DFT results

Ca2AgGa6 (C2/m)
functional: r2SCAN
bulk modulus B: 61 GPa